First-principles data

We ran HSE06 on Ag2SiSe3 in Cmc2_1 and found that its unit-cell volume (24 atoms) is 601.7 Å³. We ran BEEF-vdW on Ga2La in P6/mmm and found that its unit-cell volume (Z = 1) is 73.04 Å³ and its volume per atom is 24.35 Å³. We ran r²SCAN on VCr3SiB4 in Imm2 and found that its unit-cell volume is 156.2 Å³ and its number of atoms in the cell is 18. We ran r²SCAN on Co13Nd3B2 in P6/mmm and found that its unit-cell volume is 238.9 Å³ and its number of formula units Z is 1.